Computed values

Q: What does r2SCAN+rVV10 give for ordered BaTe0.5S0.5 (P63/mmc, hexagonal) (at T = 600 K)?
A: The frequency at which the normalised accumulated lattice thermal conductivity for 100 nm crystallites reaches 50% is 51 1/cm and the frequency at which the normalised accumulated lattice thermal conductivity for 100 nm crystallites reaches 90% is 92 1/cm.

Q: What does DFT-r2SCAN give for beta-AlF3 (at T = 300 K)?
A: The frequency at which the normalised accumulated lattice thermal conductivity for 100 nm crystallites reaches 50% is 170 1/cm and the frequency at which the normalised accumulated lattice thermal conductivity for 100 nm crystallites reaches 90% is 448 1/cm.

Task: estimate the DFT-r2SCAN result for gadolinium titanium oxide (Gd2TiO5) (P21/c, monoclinic) (at T = 300 K).
Answer: frequency at which the normalised accumulated lattice thermal conductivity for 100 nm crystallites reaches 50% 56 1/cm and frequency at which the normalised accumulated lattice thermal conductivity for 100 nm crystallites reaches 90% 257 1/cm

Task: estimate the DFT-r2SCAN result for tin vanadium oxide (SnV4O12) (C2, monoclinic) (at T = 300 K).
Answer: frequency at which the normalised accumulated lattice thermal conductivity for 100 nm crystallites reaches 90% 729 1/cm

Q: What does DFT-r2SCAN give for Gd2VO4(AsO4) (I-4m2, tetragonal) (at T = 600 K)?
A: The frequency at which the normalised accumulated lattice thermal conductivity for 100 nm crystallites reaches 50% is 70 1/cm and the frequency at which the normalised accumulated lattice thermal conductivity for 100 nm crystallites reaches 90% is 171 1/cm.

Q: What does r2SCAN+rVV10 give for Rb3BAs2 (C2/c, monoclinic) (at T = 300 K)?
A: The frequency at which the normalised accumulated lattice thermal conductivity for 100 nm crystallites reaches 50% is 31 1/cm and the frequency at which the normalised accumulated lattice thermal conductivity for 100 nm crystallites reaches 90% is 75 1/cm.

Q: What does r2SCAN+rVV10 give for Ba8SrSb6 (R-3) (at 600 K)?
A: The frequency at which the normalised accumulated lattice thermal conductivity for 100 nm crystallites reaches 50% is 28 1/cm and the frequency at which the normalised accumulated lattice thermal conductivity for 100 nm crystallites reaches 90% is 89 1/cm.

Task: estimate the r2SCAN+rVV10 result for half-Heusler ThRhSb (at T = 300 K).
Answer: frequency at which the normalised accumulated lattice thermal conductivity for 100 nm crystallites reaches 50% 74 1/cm and frequency at which the normalised accumulated lattice thermal conductivity for 100 nm crystallites reaches 90% 120 1/cm

Task: estimate the DFT-r2SCAN result for Y2ScInS6 (R3) (at 300 K).
Answer: frequency at which the normalised accumulated lattice thermal conductivity for 100 nm crystallites reaches 50% 52 1/cm and frequency at which the normalised accumulated lattice thermal conductivity for 100 nm crystallites reaches 90% 133 1/cm

Q: What does r2SCAN+rVV10 give for SbAs2P (Pm) (at 300 K)?
A: The frequency at which the normalised accumulated lattice thermal conductivity for 100 nm crystallites reaches 50% is 67 1/cm and the frequency at which the normalised accumulated lattice thermal conductivity for 100 nm crystallites reaches 90% is 111 1/cm.

Task: estimate the DFT-r2SCAN result for δ-Y2S3 (P21/m, monoclinic) (at T = 600 K).
Answer: frequency at which the normalised accumulated lattice thermal conductivity for 100 nm crystallites reaches 50% 56 1/cm and frequency at which the normalised accumulated lattice thermal conductivity for 100 nm crystallites reaches 90% 136 1/cm

Task: estimate the r2SCAN+rVV10 result for Zn2AuGaTe4 (I-42m) (at 300 K).
Answer: frequency at which the normalised accumulated lattice thermal conductivity for 100 nm crystallites reaches 50% 47 1/cm and frequency at which the normalised accumulated lattice thermal conductivity for 100 nm crystallites reaches 90% 86 1/cm

Q: What does DFT-r2SCAN give for pyrite-type MgSe2 (Pa-3, cubic) (at T = 300 K)?
A: The frequency at which the normalised accumulated lattice thermal conductivity for 100 nm crystallites reaches 50% is 73 1/cm and the frequency at which the normalised accumulated lattice thermal conductivity for 100 nm crystallites reaches 90% is 115 1/cm.

Q: What does DFT-r2SCAN give for B-type Er2SiO5 (at T = 300 K)?
A: The frequency at which the normalised accumulated lattice thermal conductivity for 100 nm crystallites reaches 50% is 58 1/cm and the frequency at which the normalised accumulated lattice thermal conductivity for 100 nm crystallites reaches 90% is 186 1/cm.

Task: estimate the r2SCAN+U result for CaCrP2O7 (P-1, triclinic) (at T = 300 K).
Answer: frequency at which the normalised accumulated lattice thermal conductivity for 100 nm crystallites reaches 50% 88 1/cm and frequency at which the normalised accumulated lattice thermal conductivity for 100 nm crystallites reaches 90% 253 1/cm

Task: estimate the DFT-r2SCAN result for barium strontium indium oxide (BaSr2In6O12) (P-6, hexagonal) (at T = 600 K).
Answer: frequency at which the normalised accumulated lattice thermal conductivity for 100 nm crystallites reaches 50% 76 1/cm and frequency at which the normalised accumulated lattice thermal conductivity for 100 nm crystallites reaches 90% 188 1/cm

Task: estimate the r2SCAN+U result for calcium molybdenum oxide (Ca2MoO4) (Pbca, orthorhombic) (at T = 300 K).
Answer: frequency at which the normalised accumulated lattice thermal conductivity for 100 nm crystallites reaches 50% 88 1/cm and frequency at which the normalised accumulated lattice thermal conductivity for 100 nm crystallites reaches 90% 242 1/cm

Q: What does r2SCAN+rVV10 give for Mg3MnTe4 (P-4m2) (at 300 K)?
A: The frequency at which the normalised accumulated lattice thermal conductivity for 100 nm crystallites reaches 50% is 47 1/cm and the frequency at which the normalised accumulated lattice thermal conductivity for 100 nm crystallites reaches 90% is 84 1/cm.

Task: estimate the r2SCAN+U result for CaCo(CO3)2 (R-3) (at 300 K).
Answer: frequency at which the normalised accumulated lattice thermal conductivity for 100 nm crystallites reaches 50% 96 1/cm and frequency at which the normalised accumulated lattice thermal conductivity for 100 nm crystallites reaches 90% 217 1/cm

Task: estimate the DFT-r2SCAN result for the V-Fe-Ru-Al compound VFeRuAl (F-43m, cubic) (at T = 600 K).
Answer: frequency at which the normalised accumulated lattice thermal conductivity for 100 nm crystallites reaches 50% 157 1/cm and frequency at which the normalised accumulated lattice thermal conductivity for 100 nm crystallites reaches 90% 286 1/cm

Task: estimate the r2SCAN+rVV10 result for magnesium indium telluride (Mg2In2Te5) (P-3m1, trigonal) (at T = 300 K).
Answer: frequency at which the normalised accumulated lattice thermal conductivity for 100 nm crystallites reaches 50% 42 1/cm and frequency at which the normalised accumulated lattice thermal conductivity for 100 nm crystallites reaches 90% 70 1/cm

Q: What does r2SCAN+U give for titanium vanadium oxide (TiV2O4) (Fd-3m, cubic) (at T = 300 K)?
A: The frequency at which the normalised accumulated lattice thermal conductivity for 100 nm crystallites reaches 50% is 130 1/cm and the frequency at which the normalised accumulated lattice thermal conductivity for 100 nm crystallites reaches 90% is 274 1/cm.

Task: estimate the DFT-r2SCAN result for black dioptase (CuSiO3) (R-3) (at 300 K).
Answer: frequency at which the normalised accumulated lattice thermal conductivity for 100 nm crystallites reaches 50% 74 1/cm and frequency at which the normalised accumulated lattice thermal conductivity for 100 nm crystallites reaches 90% 218 1/cm

Task: estimate the r2SCAN+rVV10 result for MnPS4 (C2/m, monoclinic) (at T = 300 K).
Answer: frequency at which the normalised accumulated lattice thermal conductivity for 100 nm crystallites reaches 50% 115 1/cm and frequency at which the normalised accumulated lattice thermal conductivity for 100 nm crystallites reaches 90% 243 1/cm

Task: estimate the DFT-r2SCAN result for CuWO3F2 (P21/m, monoclinic) (at T = 300 K).
Answer: frequency at which the normalised accumulated lattice thermal conductivity for 100 nm crystallites reaches 50% 77 1/cm and frequency at which the normalised accumulated lattice thermal conductivity for 100 nm crystallites reaches 90% 390 1/cm

Q: What does DFT-r2SCAN give for La2O2(O2) (C2/m, monoclinic) (at T = 300 K)?
A: The frequency at which the normalised accumulated lattice thermal conductivity for 100 nm crystallites reaches 50% is 91 1/cm and the frequency at which the normalised accumulated lattice thermal conductivity for 100 nm crystallites reaches 90% is 191 1/cm.

Task: estimate the r2SCAN+rVV10 result for ordered Mg0.5Cd0.5Te0.25Se0.75 (C2, monoclinic) (at T = 300 K).
Answer: frequency at which the normalised accumulated lattice thermal conductivity for 100 nm crystallites reaches 50% 36 1/cm and frequency at which the normalised accumulated lattice thermal conductivity for 100 nm crystallites reaches 90% 99 1/cm

Task: estimate the DFT-r2SCAN result for BaLaSi4N7 (P63mc, hexagonal) (at T = 600 K).
Answer: frequency at which the normalised accumulated lattice thermal conductivity for 100 nm crystallites reaches 50% 76 1/cm and frequency at which the normalised accumulated lattice thermal conductivity for 100 nm crystallites reaches 90% 513 1/cm

Q: What does DFT-r2SCAN give for vanadium sulfide (V5S6) (P-31c, trigonal) (at T = 600 K)?
A: The frequency at which the normalised accumulated lattice thermal conductivity for 100 nm crystallites reaches 50% is 88 1/cm and the frequency at which the normalised accumulated lattice thermal conductivity for 100 nm crystallites reaches 90% is 176 1/cm.

Q: What does DFT-r2SCAN give for sodium iron arsenide (NaFeAs) (P4/nmm, tetragonal) (at T = 300 K)?
A: The frequency at which the normalised accumulated lattice thermal conductivity for 100 nm crystallites reaches 50% is 76 1/cm and the frequency at which the normalised accumulated lattice thermal conductivity for 100 nm crystallites reaches 90% is 183 1/cm.

Task: estimate the DFT-r2SCAN result for LaPaN2Te (I4mm, tetragonal) (at T = 600 K).
Answer: frequency at which the normalised accumulated lattice thermal conductivity for 100 nm crystallites reaches 50% 88 1/cm and frequency at which the normalised accumulated lattice thermal conductivity for 100 nm crystallites reaches 90% 436 1/cm

Task: estimate the r2SCAN+U result for indium chromium fluoride (InCr2F6) (C2, monoclinic) (at T = 300 K).
Answer: frequency at which the normalised accumulated lattice thermal conductivity for 100 nm crystallites reaches 50% 42 1/cm and frequency at which the normalised accumulated lattice thermal conductivity for 100 nm crystallites reaches 90% 262 1/cm